Fe3Ta2Ti (P4/mmm, no. 123) | PBEsol+SOC | electronic DOS in a window of about ±0.2 eV centered on the Fermi energy: 0.789 states/eV per atom | largest atomic spin magnetic moment: 1.020 μB | largest orbital moment magnitude on any atom: 0.040 μB
SnSe2 on SnSb2Te4 | r²SCAN+rVV10 (remark: unreliable, as it has next to no gap) | binding energy Eb: 14.0 meV/Å^2 | interlayer separation: 3.49 Å | interface dipole: 0.195 eV
Cu2CdSnSe3S (Cm) | DFT (r2SCAN) | shortest Cu–S bond length: 2.28 Å | shortest Cu–Se bond length: 2.43 Å | shortest Sn–S bond length: 2.47 Å | shortest Cd–S bond length: 2.56 Å
La2ScIr4Sb3 (P-4m2) | DFT (r2SCAN) | DOS at the Fermi level (SOC included): 0.55 per eV per atom
non-crystalline N-Si (42.9 at.% Si, balance N), C on the N site (C_N), mean over sites | hybrid DFT (HSE06) (remark: this method missed its lab check in oxides; a learned potential made the glass; only 3 of 6 sites gave a value) | vertical charge transition level above the VBM, charge +2 to +1: 1.52 eV | vertical charge transition level below the CBM, charge +2 to +1: 2.83 eV
NpZn2CsCl8 (R-3, no. 148) | r²SCAN+rVV10 | mean atomic volume: 27.8 A^3/atom
Rb2PtC2(11-20) on ZnV2O6(10-1) | r²SCAN+rVV10 with HSE06 band edges | band offset VBM(Rb2PtC2) − VBM(ZnV2O6): 2.89 eV | band offset CBM(Rb2PtC2) − CBM(ZnV2O6): 0.79 eV
Cr2YCaO8 (F222, no. 22) | r²SCAN+U | electron DOS effective mass: 2.9 m₀ | electron effective density of states (Nc) at room temperature: 1.2e+20 cm⁻³ | splitting between the lowest CB and the next like-spin CB: 0.14 eV | energy distance to the bottom of the conduction band of opposite spin: 0.17 eV | hole effective mass: 6.7 m₀ | hole DOS effective mass: 7.3 m₀
C10H26Cl2N6NiO8 (P-1) | r²SCAN+rVV10 shifted to the HSE06 gap | lowest photon energy with direct absorption coefficient α_dir ≥ 1 μm⁻¹: 4.94 eV | calculated onset energy in excess of the band gap Eg: 0.40 eV | lowest photon energy with direct absorption coefficient α_dir ≥ 10 μm⁻¹: 5.13 eV | α at 589 nm (direct transitions only): 0.00 per μm | limiting efficiency of a 0.5-micrometre-thick solar cell based on the direct absorption spectrum: 0.0 %
Cu4CaSrO4 (I-4m2, no. 119), +2.25% shear strain between [100] and [001] | DFT (r2SCAN) | directional harmonic mean hole mass ⟨1/mh*⟩⁻¹: 0.723 m₀ | E(ε) − E(0): 0.551 meV atom⁻¹ | shearing stress: 0.631 GPa
Ag2Mg3La (P6/mmm, no. 191) | DFT (r2SCAN) | average Bader charge of La: 1.32 e | average Bader charge of Mg: 1.14 e | average Bader charge of Ag: -2.37 e
AmPt (Cmcm) | DFT (r2SCAN) | Pt–Pt nearest-neighbor distance: 2.85 Å | shortest Am–Pt bond length: 3.00 Å
Pt9Mg2Sc (P4/mmm, no. 123) | DFT (r2SCAN) | average Bader charge of Sc: 1.71 e | average Bader charge of Mg: 1.66 e | average Bader charge of Pt: -0.56 e
Mo2MnMgO8 (P2, no. 3), +0.5% biaxial strain in the (010) plane | hybrid DFT (HSE06) | magnetic moment: 0.42 μB/atom
NiMnLiGe (110) surface (F-43m, no. 216) | DFT (r2SCAN) | surface energy: 1.26 J/m²
Mg2Si2As3P (C2) | r²SCANh | calculated energy gap: 1.96 eV
ZrRu2Si (Cmcm, no. 63) | DFT (r2SCAN) | Zr quadrupolar coupling constant CQ (absolute value): 10.1 MHz | highest nuclear quadrupole resonance frequency of zirconium: 2.74 MHz | principal component of the electric field gradient at the silicon site: 2.02 ×10²¹ V/m² | (Vxx − Vyy)/Vzz at the Si site: 0.59
CdMgSi2As4 (I-4, no. 82), Mg vacancy (V_Mg) | hybrid DFT (HSE06) (remark: further charges may be stable) | (2-/-) defect level above the top of the valence band: 0.65 eV | (2-/-) defect level below the bottom of the conduction band: 1.23 eV
VWF6 (R-3) | hybrid DFT (HSE06) | calculated energy gap: 1.20 eV
Mg2OSe (Pmmn, no. 59) | hybrid DFT (HSE06) | calculated energy gap: 3.57 eV
Y3Ru2Ga4 (C2/m) | DFT (r2SCAN) | E_f: -0.66 eV atom⁻¹
Ti2SiSb3 (P-4m2, no. 115) | DFT (r2SCAN) | calculated Eg^SOC: 0.00 eV
Ba4N2HI (R-3m) | optB88-vdW | lowest q = 0 optical phonon frequency ν_opt (minus sign if imaginary): 25.93 cm⁻¹
Si4Ge7C5 (Pm) | DFT-PBEsol | E_f: 0.51 eV atom⁻¹